Simulation summary

InNp2F8 [No. 12] by DFT-r2SCAN → unit-cell volume 348.3 Å³, number of atoms in the cell 22
BaSrHf2O6 [No. 44] by MACE-MPA-0 (machine-learned potential) → unit-cell volume (20 atoms) 288.6 Å³, volume per atom 14.43 Å³
In2SeCl4 [No. 139] by DFT-PBEsol → unit-cell volume 411.4 Å³, number of atoms in the cell 14
Y4Ag3Zn [No. 123] by DFT-r2SCAN → unit-cell volume (8 atoms) 188.0 Å³
Al4Sb3As [No. 215] by PET-OMAD-S (machine-learned potential) → unit-cell volume 219.8 Å³, number of formula units Z 1, volume per atom 27.48 Å³
BiSbTe3 [No. 160] by PBE+D3(BJ) → unit-cell volume (hexagonal axes, Z = 3) 487.8 Å³
FeAsSe [P2/m] by DFT-r2SCAN → unit-cell volume 97.14 Å³, number of atoms in the cell 6
Pt3Ag5 [R-3m] by PET-MAD-S 1.6 (machine-learned potential) → unit-cell volume (hexagonal axes) 392.8 Å³, number of atoms in the cell 24, volume per atom 16.37 Å³
KBiCuCl5 [No. 15] by r2SCAN+rVV10 → unit-cell volume 898.6 Å³, number of formula units Z 4
La2AgRuO6 [No. 58] by DFT-r2SCAN → unit-cell volume 304.4 Å³, number of formula units Z 2
KNaLa2Ag(BO3)3 [No. 46] by DFT-r2SCAN → unit-cell volume 894.9 Å³, number of atoms in the cell 68
SrScRu2Ge2 [No. 99] by PET-OMAD-S (machine-learned potential) → unit-cell volume (6 atoms) 123.0 Å³, volume per atom 20.50 Å³